First-principles data

Calculations on MnPd2 in Pnma with DFT-r2SCAN yield an elastic constant C44 of 83.3 GPa, an elastic constant C55 of 34.0 GPa and an elastic constant C66 of 83.7 GPa. With DFT-r2SCAN, we obtain for RhGeS in P21 an elastic constant C11 of 268 GPa, an elastic constant C12 of 74.9 GPa, an elastic constant C13 of 79.4 GPa, an elastic constant C22 of 303 GPa, an elastic constant C23 of 68.9 GPa and an elastic constant C33 of 273 GPa. With DFT-r2SCAN, we obtain for Ba8Ag2In in C2/m (remark: elastically unstable) an elastic constant C11 of 25.6 GPa, an elastic constant C12 of 9.2 GPa, an elastic constant C13 of 8.9 GPa, an elastic constant C22 of 27.6 GPa, an elastic constant C23 of 9.3 GPa and an elastic constant C33 of 20.2 GPa. Calculations on Ca4GeN4 in P-1 with DFT-r2SCAN yield an elastic constant C45 of -16.8 GPa, an elastic constant C46 of 4.2 GPa and an elastic constant C56 of 3.8 GPa. With r2SCAN+rVV10, we obtain for Zr2TeS3 in C2/m an elastic constant C11 of 31.3 GPa, an elastic constant C12 of 8.3 GPa, an elastic constant C13 of 24.8 GPa, an elastic constant C22 of 115 GPa, an elastic constant C23 of 23.0 GPa and an elastic constant C33 of 78.0 GPa. Calculations on Mg8AgZn2 in Immm with DFT-r2SCAN yield an elastic constant C11 of 92.0 GPa, an elastic constant C12 of 40.1 GPa, an elastic constant C13 of 17.2 GPa, an elastic constant C22 of 58.6 GPa, an elastic constant C23 of 49.1 GPa and an elastic constant C33 of 75.9 GPa. Calculations on YRh4Ga3 in R-3m with DFT-r2SCAN yield an elastic constant C11 of 264 GPa, an elastic constant C12 of 142 GPa, an elastic constant C13 of 125 GPa, an elastic constant C33 of 163 GPa, an elastic constant C44 of 62.1 GPa and an elastic constant C14 of -3.9 GPa. Calculations on TaMnRu2 in P4/mmm with DFT-r2SCAN yield an elastic constant C11 of 395 GPa, an elastic constant C12 of 132 GPa, an elastic constant C13 of 183 GPa, an elastic constant C33 of 384 GPa, an elastic constant C44 of 142 GPa and an elastic constant C66 of 113 GPa. Calculations on Cs2Sb2OF10 in P2/c with DFT-r2SCAN (remark: elastically unstable) yield an elastic constant C11 of 32.6 GPa, an elastic constant C12 of 8.2 GPa, an elastic constant C13 of 11.0 GPa, an elastic constant C22 of 21.8 GPa, an elastic constant C23 of 13.0 GPa and an elastic constant C33 of 28.6 GPa. With DFT-r2SCAN, we obtain for Ag3Zn4Al4 in P-1 an elastic constant C44 of 23.0 GPa, an elastic constant C55 of 35.8 GPa, an elastic constant C66 of 24.1 GPa, an elastic constant C14 of -1.0 GPa, an elastic constant C15 of 10.1 GPa and an elastic constant C16 of 3.7 GPa. With DFT-r2SCAN, we obtain for La2Co2Sn2C in C2/m an elastic constant C46 of 7.1 GPa. With DFT-r2SCAN, we obtain for Ni4GeSi3 in Pm an elastic constant C46 of 1.1 GPa.